r²SCAN run on NiRbH3 (P63/mmc, hexagonal) finished: 4p orbital population per Rb atom (occupied states) = 6.0, barycentre of the filled part of the Rb 4p band referenced to the valence band edge E_v = -11.80 eV, 3d orbital population per Ni atom (occupied states) = 8.8, barycentre of the filled part of the Ni 3d band referenced to the valence band edge E_v = -1.99 eV, 1s orbital population per H atom (occupied states) = 1.4, barycentre of the filled part of the H 1s band referenced to the valence band edge E_v = -4.49 eV
r²SCAN+rVV10 shifted to the HSE06 gap run on Ca2BaTe3 (P-3m1, trigonal) finished: n(0) = 2.41, electronic part of the relative permittivity (ε_el) = 5.80, refractive index at 589 nm = 2.60, birefringence Δn at long wavelengths = 0.017, Δn at 589 nm = 0.030, direct absorption onset at α = 1 μm⁻¹ = 3.00 eV
SevenNet-0 (machine-learned potential) run on Zn2B2SiO7 (P-421m, tetragonal) (remark: without LO-TO splitting) finished: ω_max(Γ) = 1124 cm-1
WC run on L11 AgPd, In dopant on a Pd site, on 1 of 16 sublattice sites (remark: doubtful) finished: density of states within about 0.4 eV of the Fermi energy = 0.481 states/eV per atom
HSE06 run on BeHf4Zr2Cl12 (P-1) finished: theoretical smallest direct gap = 1.71 eV
PET-OMAD-S (machine-learned potential) run on InRu4Zr5 (P4/mmm, tetragonal), uniaxial [100] strain of +1.2% finished: average volume per atom = 18.0 A^3/atom
r²SCAN run on Ga2InAu (P21/m, monoclinic) finished: spectral width of the hyperbolic regime = 0.00 eV, interband ε_2 averaged over 800–2500 nm = 63
HSEsol+SOC run on AgLiO2 (C2/c, monoclinic) finished: CBM effective mass = 1.00 mₑ
r²SCAN run on Ag4ScLa5 (P4/mmm, tetragonal) finished: plasma frequency = 3.33 eV, RMS Fermi velocity = 3.64 ×10⁵ m/s, electrical resistivity times electron MFP = 17.9 ×10⁻¹⁶ Ω m², minimum plasma frequency = 2.14 eV, largest principal value of ω_p = 3.78 eV, figure of merit ρλ along the optimal transport axis = 14.2 ×10⁻¹⁶ Ω m²
HSEsol run on Al4In4Cu8PTe15 (P1, triclinic) finished: formation energy = -0.41 eV atom⁻¹
SCAN+rVV10 run on CaSrNCl (R3m, rhombohedral), (11-20) face, film thickness 11.2 Å finished: surface IP = 2.87 eV
r²SCAN run on BaSr5Ca2 (Pbam) finished: size of the Ca NMR quadrupolar coupling C_Q = 0.191 MHz, highest zero-field quadrupole resonance frequency of the Ca nuclei = 0.041 MHz
r²SCAN run on ZnHo2BaO5 (Pnma, orthorhombic) finished: G-modulus = 71.4 GPa, Young's modulus (Y) = 184 GPa, Poisson's ratio = 0.29, D_calc = 8.31 g/cc, incompressibility K = 143 GPa, universal anisotropy index A^U = 0.63
r²SCAN run on ZnBaGe (P63/mmc, hexagonal) finished: bulk modulus K = 46 GPa
r²SCAN run on Ti6MnFe5 (Cmmm) finished: optical absorption per unit volume of a small spherical particle in water between 400 and 700 nm = 6.5 μm²/μm³, optical absorption per unit volume of a small spherical particle in water between 700 and 1350 nm = 2.2 μm²/μm³
r²SCAN run on Zn3Pd2Rh (P4/mmm, tetragonal) finished: 4d-projected local density of states at the Fermi level per eV per rhodium atom = 0.23, 4d-projected local density of states at the Fermi level per eV per palladium atom = 0.15, 3d-projected local density of states at the Fermi level per eV per zinc atom = 0.007